ordered Mg2PdGe0.5Si0.5 (space group P-6m2, hexagonal) / r²SCAN / states at the Fermi level: 0.27 per eV per atom
PdGeBi (space group C2/m, monoclinic) / r²SCAN / unscreened plasma energy of free electrons: 4.91 eV / least unscreened plasma energy over polarisations: 4.43 eV / lowest plasmon: 15.45 eV / plasmonic quality −ε1/ε2 at 633 nm: 0.24 / sunlight absorbed by an opaque piece: 34 % / daylight through a 10 nm film: 17 %
Zr2RhIrGe2 (space group Pmc2_1, orthorhombic) / r²SCAN / states at Fermi level with spin-orbit coupling: 0.60 per eV per atom
CoAsP (space group P2_1/c, monoclinic) / r²SCAN / hole mass (at 11° from the normal to the ab plane): 0.39 m_e / hole mass (along b): 0.67 m_e / hole mass (at 11° from a): 1.1 m_e
Rb2LiBS3 (space group C2, monoclinic) / r²SCAN+rVV10 / hole mass (at 7° from c): 2.6 m_e / hole mass (along b): 5.5 m_e / hole mass (at 7° from the normal to the bc plane): 32 m_e
TlCoFe2Br8 (space group P1, triclinic) / r²SCAN+U+rVV10 / mean electron mass: 7.50 m_e
Ta2TiV2N5 (space group P3m1, trigonal) / GGA-PBEsol (remark: without LO-TO splitting) / top optical phonon: 657 cm-1
SrCaZnSbAs (space group Cmc2_1, orthorhombic) / r²SCAN+rVV10 / mean electron mass: 0.19 m_e
Rb2AcUS4 (space group P2/m, monoclinic) / r²SCAN+rVV10 / nearest neighbours (U–S): 2.86 Å / nearest neighbours (Ac–S): 2.98 Å / nearest neighbours (Rb–S): 3.32 Å
ZnBe2SeS2 (space group Cmc2_1, orthorhombic) / HSE06 / net moment: 0.0 μB/atom
CdZn(CN2)2 (space group P-4m2) / HSE06 / theoretical band gap: 3.6 eV
YPd9Ag2 (space group P4/mmm, tetragonal) / r²SCAN / bulk modulus: 151 GPa